Computed values

Q: What does r²SCAN with independent particles and HSE06's gap, at 589 nm give for ordered Ba₀.₅Sr₀.₅Cu₂O₂ (I-4m2, No. 119)?
A: The birefringence at 589 nm, if that lies below the direct gap is 0.058 and the refractive index at 589 nm, if that lies below the direct gap is 2.36.

Q: What does r²SCAN with independent particles and HSE06's gap, at 589 nm give for Nb3O7F (Cmm2)?
A: The birefringence at 589 nm, if that lies below the direct gap is 0.137 and the refractive index at 589 nm, if that lies below the direct gap is 2.18.

Q: What does r²SCAN+rVV10 with independent particles and HSE06's gap, at 589 nm give for SiICl (C2/m)?
A: The birefringence at 589 nm, if that lies below the direct gap is 0.787 and the refractive index at 589 nm, if that lies below the direct gap is 2.36.

Q: What does r²SCAN with independent particles and HSE06's gap, at 589 nm give for Cu₂BaO₂ (I4₁/amd, No. 141)?
A: The birefringence at 589 nm, if that lies below the direct gap is 0.048 and the refractive index at 589 nm, if that lies below the direct gap is 2.37.

Q: What does r²SCAN with independent particles and HSE06's gap, at 589 nm give for Rb₄Te₂O₃ (P3m1, No. 156)?
A: The birefringence at 589 nm, if that lies below the direct gap is 0.081 and the refractive index at 589 nm, if that lies below the direct gap is 1.99.

Q: What does r²SCAN with independent particles and HSE06's gap, at 589 nm give for Sr₄LiB₃N₆ (Im-3m, No. 229)?
A: The birefringence at 589 nm, if that lies below the direct gap is 0.000 and the refractive index at 589 nm, if that lies below the direct gap is 2.03.

Q: What does r²SCAN with independent particles and HSE06's gap, at 589 nm give for Ti₂K₂O₅ (C2/m, No. 12)?
A: The birefringence at 589 nm, if that lies below the direct gap is 0.139 and the refractive index at 589 nm, if that lies below the direct gap is 1.86.

Q: What does r²SCAN with independent particles and HSE06's gap, at 589 nm give for Mo2Sb3BO12 (C2/c)?
A: The birefringence at 589 nm, if that lies below the direct gap is 0.205 and the refractive index at 589 nm, if that lies below the direct gap is 2.38.

Task: estimate the r²SCAN with independent particles and HSE06's gap, at 589 nm result for TaO₅P (Pnma, No. 62).
Answer: birefringence at 589 nm, if that lies below the direct gap 0.059 and refractive index at 589 nm, if that lies below the direct gap 1.83

Q: What does r²SCAN+rVV10 with independent particles and HSE06's gap, at 589 nm give for YOBr₃ (P2₁, No. 4)?
A: The birefringence at 589 nm, if that lies below the direct gap is 0.889 and the refractive index at 589 nm, if that lies below the direct gap is 2.31.

Task: estimate the r²SCAN+rVV10 with independent particles and HSE06's gap, at 589 nm result for beta-P₄S₅.
Answer: birefringence at 589 nm, if that lies below the direct gap 0.268 and refractive index at 589 nm, if that lies below the direct gap 2.64

Q: What does r²SCAN+rVV10 with independent particles and HSE06's gap, at 589 nm give for K2NiF4-type SnBa₂O₄?
A: The birefringence at 589 nm, if that lies below the direct gap is 0.044 and the refractive index at 589 nm, if that lies below the direct gap is 1.99.

Q: What does r²SCAN with independent particles and HSE06's gap, at 589 nm give for chalcopyrite AlAgS₂?
A: The birefringence at 589 nm, if that lies below the direct gap is 0.064 and the refractive index at 589 nm, if that lies below the direct gap is 2.36.

Task: estimate the r²SCAN with independent particles and HSE06's gap, at 589 nm result for SnTi₂BaO₆ (R3m, No. 160).
Answer: birefringence at 589 nm, if that lies below the direct gap 0.210 and refractive index at 589 nm, if that lies below the direct gap 2.51

Q: What does r²SCAN with independent particles and HSE06's gap, at 589 nm give for Sb₁₂B₂O₂₁ (P1, No. 1)?
A: The birefringence at 589 nm, if that lies below the direct gap is 0.157 and the refractive index at 589 nm, if that lies below the direct gap is 2.12.

Task: estimate the r²SCAN+rVV10 with independent particles and HSE06's gap, at 589 nm result for 2H-SiC (P63mc).
Answer: birefringence at 589 nm, if that lies below the direct gap 0.065 and refractive index at 589 nm, if that lies below the direct gap 2.57